Computed values

r2SCAN shifted to the HSE06 gap run on orthorhombic CsSiH5 in #74 finished: direct optical absorption onset E_onset at 1 μm⁻¹ = 3.40 eV, calculated blueshift of the absorption onset from the bandgap = 0.28 eV, direct optical absorption onset E_onset at 10 μm⁻¹ = 4.33 eV, direct optical absorption coefficient α at λ = 589 nm = 0.00 per μm, η_max of an ideal 0.5 μm thick solar cell (direct transitions only) = 1.6 %
r2SCAN shifted to the HSE06 gap run on monoclinic Pb2TeO5 in #15 finished: direct optical absorption onset E_onset at 1 μm⁻¹ = 3.66 eV, calculated blueshift of the absorption onset from the bandgap = 0.29 eV, direct optical absorption onset E_onset at 10 μm⁻¹ = 3.87 eV, direct optical absorption coefficient α at λ = 589 nm = 0.00 per μm, η_max of an ideal 0.5 μm thick solar cell (direct transitions only) = 0.6 %
r2SCAN shifted to the HSE06 gap + spin-orbit coupling run on monoclinic Cs2NaBiBr6 in #14 finished: direct optical absorption onset E_onset at 1 μm⁻¹ = 3.22 eV, calculated blueshift of the absorption onset from the bandgap = 0.09 eV, direct optical absorption onset E_onset at 10 μm⁻¹ = 3.33 eV, direct optical absorption coefficient α at λ = 589 nm = 0.00 per μm, η_max of an ideal 0.5 μm thick solar cell (direct transitions only) = 2.8 %
r2SCAN+rVV10 shifted to the HSE06 gap run on C14H10Au2CuN6 in P21/c finished: direct optical absorption onset E_onset at 1 μm⁻¹ = 4.58 eV, calculated blueshift of the absorption onset from the bandgap = 0.61 eV, direct optical absorption onset E_onset at 10 μm⁻¹ = 5.80 eV, direct optical absorption coefficient α at λ = 589 nm = 0.00 per μm, η_max of an ideal 0.5 μm thick solar cell (direct transitions only) = 0.0 %
r2SCAN shifted to the HSE06 gap run on TmYO2(CN2) in P3m1 (remark: 4f levels left out) finished: direct optical absorption onset E_onset at 1 μm⁻¹ = 6.02 eV, calculated blueshift of the absorption onset from the bandgap = 0.78 eV, direct optical absorption onset E_onset at 10 μm⁻¹ = 6.32 eV, direct optical absorption coefficient α at λ = 589 nm = 0.00 per μm, η_max of an ideal 0.5 μm thick solar cell (direct transitions only) = 0.0 %
r2SCAN+rVV10 shifted to the HSE06 gap run on C16H20O2S in P-1 finished: direct optical absorption onset E_onset at 1 μm⁻¹ = 4.85 eV, calculated blueshift of the absorption onset from the bandgap = 0.03 eV, direct optical absorption onset E_onset at 10 μm⁻¹ = 5.43 eV, direct optical absorption coefficient α at λ = 589 nm = 0.00 per μm, η_max of an ideal 0.5 μm thick solar cell (direct transitions only) = 0.0 %
r2SCAN+U shifted to the HSE06 gap run on orthorhombic CdZnNi2F8 in #65 finished: direct optical absorption onset E_onset at 1 μm⁻¹ = 6.38 eV, calculated blueshift of the absorption onset from the bandgap = 0.99 eV, direct optical absorption onset E_onset at 10 μm⁻¹ = 6.76 eV, direct optical absorption coefficient α at λ = 589 nm = 0.00 per μm, η_max of an ideal 0.5 μm thick solar cell (direct transitions only) = 0.0 %
r2SCAN+U+rVV10 shifted to the HSE06 gap run on hexagonal CsVI3 in #194 finished: direct optical absorption onset E_onset at 1 μm⁻¹ = 3.89 eV, calculated blueshift of the absorption onset from the bandgap = 0.21 eV, direct optical absorption onset E_onset at 10 μm⁻¹ = 4.73 eV, direct optical absorption coefficient α at λ = 589 nm = 0.00 per μm, η_max of an ideal 0.5 μm thick solar cell (direct transitions only) = 0.2 %
r2SCAN+rVV10 shifted to the HSE06 gap run on monoclinic C6H5AgN2O2S in #14 finished: direct optical absorption onset E_onset at 1 μm⁻¹ = 3.59 eV, calculated blueshift of the absorption onset from the bandgap = 0.06 eV, direct optical absorption onset E_onset at 10 μm⁻¹ = 3.66 eV, direct optical absorption coefficient α at λ = 589 nm = 0.00 per μm, η_max of an ideal 0.5 μm thick solar cell (direct transitions only) = 0.9 %
r2SCAN+rVV10 shifted to the HSE06 gap run on C10H12N2O2 in P21 finished: direct optical absorption onset E_onset at 1 μm⁻¹ = 3.09 eV, calculated blueshift of the absorption onset from the bandgap = 0.02 eV, direct optical absorption onset E_onset at 10 μm⁻¹ = 3.31 eV, direct optical absorption coefficient α at λ = 589 nm = 0.00 per μm, η_max of an ideal 0.5 μm thick solar cell (direct transitions only) = 2.8 %
r2SCAN shifted to the HSE06 gap run on tetragonal NaYbCu2F8 in #97 finished: direct optical absorption onset E_onset at 1 μm⁻¹ = 5.50 eV, calculated blueshift of the absorption onset from the bandgap = 0.27 eV, direct optical absorption onset E_onset at 10 μm⁻¹ = 5.52 eV, direct optical absorption coefficient α at λ = 589 nm = 0.00 per μm, η_max of an ideal 0.5 μm thick solar cell (direct transitions only) = 0.0 %
r2SCAN shifted to the HSE06 gap run on rhombohedral MgZn3(CO3)4 in #148 finished: direct optical absorption onset E_onset at 1 μm⁻¹ = 7.03 eV, calculated blueshift of the absorption onset from the bandgap = 1.05 eV, direct optical absorption onset E_onset at 10 μm⁻¹ = 7.37 eV, direct optical absorption coefficient α at λ = 589 nm = 0.00 per μm, η_max of an ideal 0.5 μm thick solar cell (direct transitions only) = 0.0 %
r2SCAN shifted to the HSE06 gap run on monoclinic ZnSc2(SeO3)4 in #7 finished: direct optical absorption onset E_onset at 1 μm⁻¹ = 5.69 eV, calculated blueshift of the absorption onset from the bandgap = 0.03 eV, direct optical absorption onset E_onset at 10 μm⁻¹ = 6.03 eV, direct optical absorption coefficient α at λ = 589 nm = 0.00 per μm, η_max of an ideal 0.5 μm thick solar cell (direct transitions only) = 0.0 %
r2SCAN+U shifted to the HSE06 gap run on orthorhombic Ag2FeF5 in #71 finished: direct optical absorption onset E_onset at 1 μm⁻¹ = 3.50 eV, calculated blueshift of the absorption onset from the bandgap = 0.09 eV, direct optical absorption onset E_onset at 10 μm⁻¹ = 3.65 eV, direct optical absorption coefficient α at λ = 589 nm = 0.00 per μm, η_max of an ideal 0.5 μm thick solar cell (direct transitions only) = 1.3 %
r2SCAN+rVV10 shifted to the HSE06 gap run on monoclinic C16H12N6O2 in #14 finished: direct optical absorption onset E_onset at 1 μm⁻¹ = 4.58 eV, calculated blueshift of the absorption onset from the bandgap = 0.29 eV, direct optical absorption onset E_onset at 10 μm⁻¹ = 4.65 eV, direct optical absorption coefficient α at λ = 589 nm = 0.00 per μm, η_max of an ideal 0.5 μm thick solar cell (direct transitions only) = 0.0 %
r2SCAN+rVV10 shifted to the HSE06 gap run on triclinic C8H11N3O3S in #2 finished: direct optical absorption onset E_onset at 1 μm⁻¹ = 4.76 eV, calculated blueshift of the absorption onset from the bandgap = 0.04 eV, direct optical absorption onset E_onset at 10 μm⁻¹ = 4.88 eV, direct optical absorption coefficient α at λ = 589 nm = 0.00 per μm, η_max of an ideal 0.5 μm thick solar cell (direct transitions only) = 0.0 %